First-principles data

Task: estimate the PBEsol result for In$_5$As$_4$Sb in R3m, no. 160 (at a pressure of 1.5 GPa) (remark: without LO-TO splitting).
Answer: highest Γ-point phonon frequency 224 1/cm

Q: What does r2SCAN give for Mn$_2$ScZrS$_6$ in R3, no. 146?
A: The volume dependence of the magnetic moment, ∂ln m/∂ln V is 0.19 and the bulk modulus of elasticity is 83.0 GPa.